Computed values

We ran r²SCAN with spin–orbit coupling on negative charge carriers (e⁻) in trigonal HgBr₂ (mercuric bromide) (P3̄m1) and found that its highest power factor over relaxation time (300 K) is 2.1 ×10¹⁰ W/(m K² s), its highest power factor over relaxation time (600 K) is 14 ×10¹⁰ W/(m K² s) and its highest power factor over relaxation time (900 K) is 35 ×10¹⁰ W/(m K² s).